crystal & space group & functional & remark & result \\
\hline
NiTa$_7$ & Pm$\bar{3}$ & GGA-PBEsol & - & cell volume (8 atoms) 136.5 Å³; volume per atom 17.06 Å³ \\
VZnLi$_2$O$_4$ & P$\bar{6}$m2 & PET-OMat-S (machine-learned potential) & - & volume of the unit cell 85.50 Å³; number of formula units Z 1 \\
Al$_2$CuZr$_2$ & P4/mbm & N12 & - & volume of the conventional unit cell 180.6 Å³; number of formula units Z 2 \\
Ag$_3$PO$_4$ & P$\bar{3}$m1 & r²SCAN & - & unit cell volume (Z = 2) 221.0 Å³ \\
WFeN$_2$ & P6$_3$/mmc & r²SCAN & - & unit cell volume 78.56 Å³; number of formula units Z 2 \\
Al$_2$AgO$_3$I & Cm & OFR2 & - & unit cell volume 219.3 Å³; number of atoms in the cell 14; volume per atom 15.67 Å³ \\
α-ZnSO$_4$ & - & r²SCAN & - & conventional cell volume 273.6 Å³; number of formula units Z 4; volume per atom 11.40 Å³ \\
In$_2$Pb$_2$S$_3$Po$_2$ & P$\bar{3}$m1 & r2SCAN+rVV10 & - & conventional cell volume 255.1 Å³; number of formula units Z 1 \\
SrNa$_2$S$_2$ & P$\bar{3}$m1 & SOGGA & - & conventional cell volume (Z = 1) 120.0 Å³ \\
MnAl2BO6 & P21 & r2SCAN+U & - & unit-cell volume (20 atoms) 174.4 Å³ \\
NbWGeSi$_3$ & Pm & PET-MAD-S 1.6 (machine-learned potential) & - & volume of the conventional unit cell 171.6 Å³; number of formula units Z 2; volume per atom 14.30 Å³ \\
FeZr$_2$HfSc$_3$Te$_2$ & Pm & GGA-PBE & doubtful & volume of the conventional unit cell 192.5 Å³; number of formula units Z 1 \\